Computed values

1. Hg4Te2SeS in I-42m, holes: r²SCAN + spin-orbit coupling (remark: The undoped crystal's own electrons and holes change the coefficient by 10 μV/K or more up to 10¹⁹ per cm³ at 300 K, up to 10²⁰ at 600 K and up to 10²⁰ at 900 K, and the second set's often at heavier doping and lower temperature too. Those values, of which some even have their sign reversed, hang on the gap, and on giving electrons and holes the same relaxation time. r2SCAN usually makes a gap too narrow. HSE06 gives these bands no gap) S at carrier concentration 1e+18 cm⁻³ and T = 600 K -40 uV/K, S at carrier concentration 1e+19 cm⁻³ and T = 600 K 17 uV/K, S at carrier concentration 1e+20 cm⁻³ and T = 600 K 160 uV/K, S at carrier concentration 1e+21 cm⁻³ and T = 600 K 75 uV/K
2. alpha-alane (AlH3), free holes: r²SCAN + spin-orbit coupling S at carrier concentration 1e+18 cm⁻³ and T = 600 K 870 uV/K, S at carrier concentration 1e+19 cm⁻³ and T = 600 K 672 uV/K, S at carrier concentration 1e+20 cm⁻³ and T = 600 K 473 uV/K, S at carrier concentration 1e+21 cm⁻³ and T = 600 K 274 uV/K
3. BaGa2As2O7 in R32, free holes: HSE06 + spin-orbit coupling S at carrier concentration 1e+18 cm⁻³ and T = 600 K 801 uV/K, S at carrier concentration 1e+19 cm⁻³ and T = 600 K 603 uV/K, S at carrier concentration 1e+20 cm⁻³ and T = 600 K 406 uV/K, S at carrier concentration 1e+21 cm⁻³ and T = 600 K 217 uV/K
4. paraelectric LiNbO3, electron carriers: HSE06 + spin-orbit coupling S at carrier concentration 1e+18 cm⁻³ and T = 600 K -716 uV/K, S at carrier concentration 1e+19 cm⁻³ and T = 600 K -518 uV/K, S at carrier concentration 1e+20 cm⁻³ and T = 600 K -322 uV/K, S at carrier concentration 1e+21 cm⁻³ and T = 600 K -139 uV/K